Computed values

SnK4I6 [#55] by PET-OMat-S+D3(BJ) (machine-learned potential) -> unit cell volume (Z = 2) 881.7 Å³